Calculations on cubic barium disilicide with r2SCAN+rVV10+SOC yield a calculated ε(lowest unoccupied) − ε(highest occupied) of 0.143 eV.